DFT results

crystal	symmetry	functional	remark	result
Rh2InGa	#123	DFT-r2SCAN	-	cell volume V 59.96 Å³; number of formula units Z 1
Ba4CoO5	#129	DFT-r2SCAN	-	unit cell volume 375.8 Å³; number of atoms in the cell 20; volume per atom 18.79 Å³
Mn2CuGa	F-43m	DFT-PBEsol	-	unit cell volume (16 atoms) 195.2 Å³
LiCo6N4	#187	DFT-PBEsol	doubtful	volume of the unit cell (Z = 1) 89.93 Å³; volume per atom 8.175 Å³
PbGe4	#119	optB88-vdW	-	unit-cell volume 563.4 Å³; number of atoms in the cell 20; volume per atom 28.17 Å³
CuInSTe	#24	DFT-r2SCAN	-	conventional cell volume 408.5 Å³; number of formula units Z 4
MgCu2SiS4	Pmn21	DFT-PBEsol	-	cell volume 292.6 Å³; number of atoms in the cell 16
BaPdZnIn2	P4/nmm	DFT-r2SCAN	-	cell volume V (10 atoms) 252.1 Å³
Ga5AlN3As3	#156	DFT-PBEsol	-	conventional cell volume 197.1 Å³; number of atoms in the cell 12
Ra2ErMoO6	#225	DFT-r2SCAN	doubtful: the cell isn't fully relaxed	volume of the unit cell (Z = 4) 606.0 Å³
Pb4TeBr6	Imm2	r²SCAN+rVV10	-	unit-cell volume 676.9 Å³; number of atoms in the cell 22; volume per atom 30.77 Å³
BaFe2O4	#5	r²SCAN+U	-	unit cell volume 223.0 Å³; number of atoms in the cell 14
YMg3Cu	I4mm	DFT-r2SCAN	-	unit-cell volume (Z = 2) 226.0 Å³; volume per atom 22.60 Å³
Mg2Fe2Se5	P2/c	r²SCAN+rVV10	-	unit cell volume (Z = 8) 1612 Å³
VFeSb	F-43m	PBEsol+U	-	unit cell volume 187.0 Å³; number of formula units Z 4
Ca4Pt4Si3Ge	#146	DFT-PBEsol	-	cell volume (hexagonal axes, 36 atoms) 765.2 Å³
Tl2MnPdF6	I4/mmm	r²SCAN+U	-	unit-cell volume 325.6 Å³; number of formula units Z 2
AlGa3P4	#215	PBEsol+D3(BJ)	-	unit cell volume 159.8 Å³; number of formula units Z 1
Ta3WAs4	C2	DFT-r2SCAN	-	volume of the unit cell (Z = 2) 272.3 Å³
Gd2O3	Ia-3	DFT-r2SCAN	-	volume of the conventional unit cell 1260 Å³; number of formula units Z 16; volume per atom 15.75 Å³
FeNb2O6	#12	DFT-r2SCAN	-	cell volume 222.3 Å³; number of formula units Z 2; volume per atom 12.35 Å³
Cs2LiAlH6	Fm-3m	DFT-r2SCAN	-	conventional cell volume (40 atoms) 603.0 Å³; volume per atom 15.08 Å³
RuRhGa2	#123	DFT (LDA)	-	unit cell volume (4 atoms) 52.36 Å³
Sc2P	#129	PET-MAD-S 1.6 (machine-learned potential)	-	volume of the conventional unit cell (Z = 2) 109.9 Å³